First-principles data

r2SCAN run on Co₂CuAl₃ (P4/mmm, no. 123) finished: unit cell volume (Z = 1) = 70.72 Å³
HSE06 run on WIr (P4/nmm, no. 129) finished: unit cell volume (8 atoms) = 119.5 Å³, volume per atom = 14.94 Å³
PBEsol run on BaSn₃ (Pm-3m, no. 221) finished: unit cell volume = 116.5 Å³, number of atoms in the cell = 4
r2SCAN+rVV10 run on Mg2CdAs2 (Pm) finished: unit cell volume (Z = 2) = 216.6 Å³
PET-OMat-S (machine-learned potential) run on MgMoN₂ (P6₃mc, no. 186) finished: unit cell volume (Z = 2) = 87.67 Å³
PBEsol run on Ba₃Hg₂Cd₆Zn₄ (I4/mmm, no. 139) finished: unit cell volume (Z = 2) = 748.5 Å³
SevenNet-0 (machine-learned potential) run on CsKOs4O12 (I-4m2) (remark: doubtful) finished: unit cell volume = 539.2 Å³, number of formula units Z = 2, volume per atom = 14.98 Å³
r2SCAN run on BaSn₂Te₃ (P-3m1, no. 164) finished: unit cell volume = 217.7 Å³, number of atoms in the cell = 6